Computed values

With r2SCAN meta-GGA, we obtain for NpSr3O6 (R-3, rhombohedral) a bulk modulus B0 of 92 GPa.

With r2SCAN meta-GGA, we obtain for TlCrTeO6 (P-31c) an average electron effective mass of 0.32 m_0.